First-principles data

Cu$_{3}$MnO$_{6}$ (Cmmm) / r2SCAN+U / elastic constant (C11) 246 GPa / elastic constant (C12) 124 GPa / elastic constant (C13) 124 GPa / elastic constant (C22) 376 GPa / elastic constant (C23) 128 GPa / elastic constant (C33) 307 GPa
Ag$_{2}$In$_{2}$TeS$_{3}$ (C2) / r2SCAN+rVV10 / elastic constant (C46) -1.2 GPa